Computed values

InGa2Sn in Pmmn, orthorhombic by DFT (r2SCAN) => distance between nearest gallium atoms 2.67 Å, closest Ga–Sn contact distance 2.85 Å, closest In–Ga contact distance 2.91 Å
Na3SbSe3 in P213 by r2SCAN+rVV10 => closest Sb–Se contact distance 2.58 Å, closest Na–Se contact distance 2.96 Å